Simulation summary

With r2SCAN + SOC, we obtain for Sc5Co4Pt (space group #123) a Pt orbital magnetic moment (spin quantization axis along c) of 0.000 μB and an orbital magnetic moment of platinum with spins along [110] of 0.020 μB.
Calculations on YCrF6 (space group #12) with r2SCAN + SOC yield an orbital magnetic moment of chromium with spins along the b axis of -0.028 μB.
With r2SCAN + SOC, we obtain for KFeAuI5 (space group #15) an orbital contribution to the Fe magnetic moment with spins oriented along [0.82 0 1] of 0.119 μB.
Calculations on CrRh3Se4 (space group #215) with r2SCAN + SOC yield a Rh orbital magnetic moment (spin quantization axis along c) of 0.005 μB, a Se orbital magnetic moment (spin quantization axis along c) of 0.002 μB and an orbital contribution to the Se magnetic moment with spins oriented along the a axis of 0.002 μB.
With r2SCAN + SOC, we obtain for Hf4FeP (space group #124) a Fe orbital magnetic moment (spin quantization axis along c) of 0.061 μB.
With r2SCAN + SOC, we obtain for NiRhIrPt (space group P4mm) a Rh orbital magnetic moment (spin quantization axis along c) of 0.002 μB.
With r2SCAN + SOC, we obtain for VFeCoRh (space group #119) a V orbital magnetic moment (spin quantization axis along c) of -0.017 μB and a Co orbital magnetic moment (spin quantization axis along c) of 0.074 μB.
Calculations on WFeB2 (space group #38) with r2SCAN + SOC yield an orbital magnetic moment of tungsten with spins along the b axis of -0.017 μB, an orbital magnetic moment of iron with spins along the b axis of 0.087 μB and an orbital contribution to the Fe magnetic moment with spins oriented along the a axis of 0.078 μB.
Calculations on YCrO3 (space group #167) with r2SCAN + SOC yield a Cr orbital magnetic moment (spin quantization axis along c) of -0.025 μB and an orbital contribution to the Cr magnetic moment with spins oriented along the a axis of -0.022 μB.
With r2SCAN + SOC, we obtain for V2Fe4Al3 (space group #164) an orbital contribution to the V magnetic moment with spins oriented along the a axis of -0.002 μB.
With r2SCAN + SOC, we obtain for CoNi4Zn (space group #123) a Co orbital magnetic moment (spin quantization axis along c) of 0.084 μB and an orbital contribution to the Co magnetic moment with spins oriented along the a axis of 0.073 μB.
Calculations on Pt2CoAl (space group #139) with r2SCAN + SOC yield a Co orbital magnetic moment (spin quantization axis along c) of 0.094 μB and an orbital contribution to the Pt magnetic moment with spins oriented along the a axis of 0.020 μB.
With r2SCAN + SOC, we obtain for FeMoCl6 (space group P-31c) a Mo orbital magnetic moment (spin quantization axis along c) of -0.061 μB, an orbital magnetic moment of iron with spins along [1 −1 0] of 0.046 μB and an orbital magnetic moment of molybdenum with spins along [1 −1 0] of -0.060 μB.
With r2SCAN + SOC, we obtain for CuPd3O8 (space group #12) an orbital contribution to the Cu magnetic moment with spins oriented along [1 0 0.88] of 0.012 μB and an orbital magnetic moment of copper with spins along the b axis of 0.030 μB.
Calculations on RhPt4Cu7 (space group P-3m1) with r2SCAN + SOC yield a Rh orbital magnetic moment (spin quantization axis along c) of 0.020 μB.
With r2SCAN + SOC, we obtain for Fe3GaN (space group #166) a Fe orbital magnetic moment (spin quantization axis along c) of 0.051 μB and an orbital contribution to the Fe magnetic moment with spins oriented along the a axis of 0.044 μB.